DFT results

With r²SCAN, we obtain for the titanium gallium carbide Ti3GaC2 (P63/mmc) a net magnetic moment μ of 0.00 μB/atom.
Calculations on corundum-type Co2O3 with HSE06 yield a net magnetic moment μ of 0.00 μB/atom.
Calculations on the iron vanadium sulfide Fe2VS3 (P21/m) with r²SCAN+rVV10 yield a net magnetic moment μ of 0.00 μB/atom.
Calculations on the barium iron fluoride BaFeF6 (R-3m) with r²SCAN+U yield a net magnetic moment μ of 0.50 μB/atom.
Calculations on NaCa2RuO6 (P21/c) with r²SCAN yield a net magnetic moment μ of 0.10 μB/atom.
Calculations on intermetallic Mn3Pt (Pm-3n) with r²SCAN (remark: not the ground state) yield a net magnetic moment μ of 1.83 μB/atom.
With GGA-PBEsol, we obtain for intermetallic MnFeCoNi5 (Amm2) a net magnetic moment μ of 1.27 μB/atom.
Calculations on the nickel iron oxide Ni2FeO4 (Fd-3m) with r²SCAN yield a net magnetic moment μ of 0.29 μB/atom.
With r²SCAN, we obtain for the sodium gadolinium chloride Na2GdCl5 (Pnma) a net magnetic moment μ of 0.88 μB/atom.
With r²SCAN, we obtain for the barium aluminum tin oxide Ba3AlSn2O9 (P-3m1) a net magnetic moment μ of 0.07 μB/atom.
Calculations on the (110) facet of magnesium nickel nitride MgNiN (P4/mmm) (8.8 Å slab) with GGA-PBEsol yield a net magnetic moment μ of 0.03 μB/atom.
Calculations on GeSbAsTe (R3m) with r²SCAN+rVV10 yield a net magnetic moment μ of 0.00 μB/atom.
Calculations on the lanthanum titanium oxide La3TiO6 (Cmc21) with r²SCAN+U (remark: the magnetic order is undecided) yield a net magnetic moment μ of 0.10 μB/atom.
With r²SCAN, we obtain for the barium calcium rhodium oxide BaCa2RhO5 (Immm) a net magnetic moment μ of 0.00 μB/atom.
With r²SCAN, we obtain for the neodymium samarium gallium oxide NdSmGa2O6 (P21/m) (remark: 4f moments left out) a net magnetic moment μ of 0.00 μB/atom.
With r²SCAN+U+rVV10, we obtain for FeC2O4·2H2O (C2/c) a net magnetic moment μ of 0.00 μB/atom.
Calculations on Rb2Np3RuO12 (P-1) with r²SCAN+U yield a net magnetic moment μ of 0.17 μB/atom.
With r²SCAN, we obtain for the zirconium manganese germanide Zr2Mn3Ge (P63/mmc) a net magnetic moment μ of 0.00 μB/atom.
Calculations on intermetallic Ta4Ru5Rh (C2/m) with r²SCAN yield a net magnetic moment μ of 0.00 μB/atom.
Calculations on the lanthanum cerium nitride LaCeN2 (R-3m) with r²SCAN yield a net magnetic moment μ of 0.00 μB/atom.
With r²SCAN, we obtain for CdAg2GeO4 (Pmn21) a net magnetic moment μ of 0.00 μB/atom.
Calculations on the potassium hafnium ruthenium oxide K2HfRuO6 (Fm-3m) with BLYP yield a net magnetic moment μ of 0.00 μB/atom.
Calculations on intermetallic Fe7Co2 (P-3m1) with r²SCAN yield a net magnetic moment μ of 2.45 μB/atom.
With r²SCAN, we obtain for the scandium nickel silicide ScNi2Si3 (I4/mmm) a net magnetic moment μ of 0.06 μB/atom.